| Formula | Symmetry | System | Method | Result |
|---|---|---|---|---|
| reidite (ZrSiO4) | I4_1/a | temperature: 300, mass of: O, mass: 60.0 | Boltzmann equation in r2SCAN, with O's mass set to 60 | average lattice thermal conductivity at 300 K (BTE, r2SCAN) with the atomic mass of one element changed 12.56 W/mK; r2SCAN Boltzmann-transport lattice thermal conductivity κ_l along the best-conducting direction at 300 K after mass substitution on one element 14.11 W/mK; lattice thermal conductivity along the least conductive direction at 300 K (BTE, r2SCAN, one element's atomic mass modified) 9.46 W/mK; κ_L,max/κ_L,min at 300 K (r²SCAN, BTE, mass of one element modified) 1.49; direction-averaged κ_L at 300 K without isotope scattering (r2SCAN phonon BTE, modified atomic mass for one element) 12.78 W/mK; mean phonon Γ/ω at 300 K (r2SCAN BTE, atomic mass of one species altered) 0.73 % |
| orthorhombic NaAs4O6Br | Pnma | - | r2SCAN+rVV10 | distance to the convex hull 0.0 meV per atom; cohesive energy (E_coh) 4.06 eV atom⁻¹; calculated density 4.24 g/cc |
| orthorhombic CaCu3In2 | Cmcm | - | r²SCAN | ε_2 at 0.5 eV excluding the intraband (Drude) term 99; ε_2 at 0.75 eV excluding the intraband (Drude) term 67; ε_2 at 1 eV excluding the intraband (Drude) term 41; ε_2 at 1.25 eV excluding the intraband (Drude) term 27; ε_2 at 1.5 eV excluding the intraband (Drude) term 18; ε_2 at 2 eV excluding the intraband (Drude) term 20 |
| ReNi5 | P-62m | - | LDA | heat of formation -0.1 eV atom⁻¹ |